DFT results

Within PBEsol+U, AgAlS2 in R-3m is found to have a directional harmonic mean hole mass ⟨1/m_h*⟩⁻¹ of 0.637 m_0.
Within PET-OMAD-S+D3(BJ) (machine-learned potential), a 2D sheet of 2H-WS2 (4 monolayers) is found to have a cleaving energy of 0.96 J/m2.
Within r2SCAN, AgZnAl2 in R-3m is found to have a spectral reflectance R(λ) at 450 nm of 77 %, a spectral reflectance R(λ) at 550 nm of 74 %, a spectral reflectance R(λ) at 633 nm of 77 % and a spectral reflectance R(λ) at 650 nm of 78 %.
MoSi2 in Pnma was studied in r2SCAN, where its closest Si–Si contact distance equals 2.42 angstrom and its NN Mo–Si separation equals 2.52 angstrom.
Within r2SCAN+U, Nb9MoO25 in C2 is found to have an elastic stiffness constant C44 of 49.0 GPa, an elastic stiffness constant C55 of 82.1 GPa, an elastic stiffness constant C66 of 49.7 GPa, an elastic stiffness constant C15 of 47.5 GPa, an elastic stiffness constant C25 of -0.2 GPa and an elastic stiffness constant C35 of -48.1 GPa.
Within rVV10, a sheet of CaMgP2Se6 in R3 (4 layers) is found to have a directional harmonic mean hole mass ⟨1/m_h*⟩⁻¹ of 0.807 m_0.
LiIrB in Fddd was studied in r2SCAN, where its ħω_p (intraband, unscreened) equals 2.16 eV, its smallest eigenvalue of the unscreened plasma frequency tensor equals 1.82 eV, its lowest plasmon energy equals 17.95 eV, its absorptance averaged over the solar spectrum in the opaque limit equals 55 %, its light transmittance τ_v of a 10 nm layer equals 28 % and its width of the energy range where the principal components of Re ε differ in sign equals 0.00 eV.
RbV2SbO8 in Pnma was studied in r2SCAN, where its NN V–O separation equals 1.59 angstrom, its NN Sb–O separation equals 1.97 angstrom and its NN Rb–O separation equals 2.82 angstrom.